DFT (r2SCAN) gives Co5Al4Si (P4/mmm, no. 123) a volume of the unit cell of 111.0 Å³ and a number of atoms in the cell of 10.
HSEsol gives PtPS (P21/c, no. 14) a volume of the unit cell of 205.7 Å³ and a number of formula units Z of 4.